Simulation summary

Q: What does r2SCAN+rVV10 give for C6H4CuN4O2 [P21/c]?
A: The formation energy is -0.10 eV/atom.

Task: estimate the r²SCAN result for Pd6Au2Si [Amm2].
Answer: formation energy -0.28 eV/atom

Q: What does r2SCAN+rVV10 give for ZrAuGa [F-43m]?
A: The formation energy is -0.65 eV/atom.

Q: What does PET-OMAD-S (machine-learned potential) give for Li2Pb2Se3 [C2/m]?
A: The formation energy is -0.80 eV/atom.